compound & symmetry & case & method & result \\
\hline
hexagonal Ti$_2$PtPdGa$_2$ & P$\bar{6}$m2 & at 12 GPa & r2SCAN-L & density of states within about 0.2 eV of the Fermi level 0.581 states/eV per atom \\
cubic SrY$_6$Te$_8$ & Fm$\bar{3}$m & - & r2SCAN+rVV10 & field gradient Vzz (Sr) 0.00 ×10²¹ V/m²; field gradient Vzz (Y) -1.14 ×10²¹ V/m²; field gradient's asymmetry (Y) 0.66 \\
monoclinic C$_{12}$H$_{12}$F$_6$N$_2$O$_4$Si & P2$_1$/c & - & r2SCAN+rVV10 & distance to the next valence band 0.00 eV \\
triclinic C$_2$H$_4$FNS & P$\bar{1}$ & - & LDA & volume 9.9 Å³ per atom \\